Simulation summary

CdZnTe2 in No. 122, carriers: electrons by PBEsol, with the gap widened to HSE06's -> optical dielectric constant ε∞ with the gap opened to match HSE06 7.4, ε_static (Eg widened to the HSE06 value) 10.3